r²SCAN run on NpK₃Si₂O₈ (C2/m, no. 12) finished: site moments (Np) = 1.81 μB
r2SCAN+U run on Na₂CuV₂O₄F₆·2H₂O (P2₁/c, no. 14) finished: site moments (Cu) = 0.75 μB